Simulation summary

Compound	Space group	Method	Result
Sc2PdCuGa4	Amm2	r2SCAN	resistivity times mean free path along worst axis 40.4 ×10⁻¹⁶ Ω m²
Sc3ZrGe2C2	P3m1	r2SCAN	resistivity times mean free path along worst axis 613 ×10⁻¹⁶ Ω m²
Pd3Ag2As2 (palladium silver arsenide)	C2/m	r2SCAN	resistivity times mean free path along worst axis 27.2 ×10⁻¹⁶ Ω m²
intermetallic La4CuAg	P4/mmm	r2SCAN	resistivity times mean free path along worst axis 32.4 ×10⁻¹⁶ Ω m²; spin polarisation of current -9 %
TiFeGe2 (titanium iron germanide)	P4/nmm	r2SCAN	resistivity times mean free path along worst axis 133 ×10⁻¹⁶ Ω m²
intermetallic Ag2AuZn2	Immm	r2SCAN	resistivity times mean free path along worst axis 12.3 ×10⁻¹⁶ Ω m²
intermetallic VZn8	I4/mmm	r2SCAN	resistivity times mean free path along worst axis 21.0 ×10⁻¹⁶ Ω m²
YNiPdSi2 (yttrium nickel palladium silicide)	I-4m2	r2SCAN	resistivity times mean free path along worst axis 13.4 ×10⁻¹⁶ Ω m²
HgSb2 (mercury antimonide)	I41/amd	r2SCAN+rVV10	resistivity times mean free path along worst axis 23.3 ×10⁻¹⁶ Ω m²
FePt4	R-3m	r2SCAN	resistivity times mean free path along worst axis 13.3 ×10⁻¹⁶ Ω m²; spin polarisation of current 4 %
intermetallic Pd8Zn	I4/mmm	r2SCAN	resistivity times mean free path along worst axis 7.33 ×10⁻¹⁶ Ω m²
intermetallic Co3RhAl4	P4/mmm	r2SCAN	resistivity times mean free path along worst axis 37.6 ×10⁻¹⁶ Ω m²; spin polarisation of current 11 %
intermetallic CaAgIn	Pnma	r2SCAN	resistivity times mean free path along worst axis 34.2 ×10⁻¹⁶ Ω m²
LaY2Te4	Cmcm	r2SCAN+rVV10	resistivity times mean free path along worst axis 86.0 ×10⁻¹⁶ Ω m²
intermetallic Ti2Ta	P6/mmm	r2SCAN	resistivity times mean free path along worst axis 16.8 ×10⁻¹⁶ Ω m²
La2Ni4ZnSi3 (lanthanum nickel zinc silicide)	P-4m2	r2SCAN	resistivity times mean free path along worst axis 26.1 ×10⁻¹⁶ Ω m²
Er3Ir3Ga8	Immm	r2SCAN	resistivity times mean free path along worst axis 34.7 ×10⁻¹⁶ Ω m²
intermetallic Y5MgCu4	P4/mmm	r2SCAN	resistivity times mean free path along worst axis 18.0 ×10⁻¹⁶ Ω m²
YBiS (yttrium bismuth sulfide)	P4/nmm	r2SCAN+rVV10	resistivity times mean free path along worst axis 167 ×10⁻¹⁶ Ω m²
Y4HfN5 (yttrium hafnium nitride)	I4	r2SCAN	resistivity times mean free path along worst axis 26.6 ×10⁻¹⁶ Ω m²
intermetallic Cu3Zn13	Amm2	r2SCAN	resistivity times mean free path along worst axis 10.7 ×10⁻¹⁶ Ω m²
intermetallic TmZn3	Pnma	r2SCAN	resistivity times mean free path along worst axis 25.5 ×10⁻¹⁶ Ω m²
Zr2Nb	P4/nmm	r2SCAN	resistivity times mean free path along worst axis 17.8 ×10⁻¹⁶ Ω m²
intermetallic Fe5Co2	C2/m	r2SCAN	resistivity times mean free path along worst axis 11.6 ×10⁻¹⁶ Ω m²; spin polarisation of current 71 %
intermetallic Y6Pt2In	Immm	r2SCAN	resistivity times mean free path along worst axis 42.9 ×10⁻¹⁶ Ω m²
HoB2	P6/mmm	r2SCAN	resistivity times mean free path along worst axis 14.3 ×10⁻¹⁶ Ω m²
Rh5SnSi (rhodium tin silicide)	P4/mmm	r2SCAN	resistivity times mean free path along worst axis 10.8 ×10⁻¹⁶ Ω m²
intermetallic Sr2CuGa7	P-4m2	r2SCAN	resistivity times mean free path along worst axis 33.1 ×10⁻¹⁶ Ω m²
HfReSi	P-62m	r2SCAN	resistivity times mean free path along worst axis 61.3 ×10⁻¹⁶ Ω m²
intermetallic CePtGa	Pnma	r2SCAN	resistivity times mean free path along worst axis 27.1 ×10⁻¹⁶ Ω m²; spin polarisation of current -30 %
Y3InP (yttrium indium phosphide)	Pnma	r2SCAN+rVV10	resistivity times mean free path along worst axis 182 ×10⁻¹⁶ Ω m²; spin polarisation of current 15 %
intermetallic LaTh3Bi4	Cmmm	r2SCAN+rVV10	resistivity times mean free path along worst axis 18.7 ×10⁻¹⁶ Ω m²